Simulation summary

Task: estimate the HSE06 with spin-orbit coupling where it matters, averaged at 300 K result for pyrochlore Sn2La2O7 (carriers: holes).
Answer: average effective mass of holes with the HSE06 hybrid functional 2.12 mₑ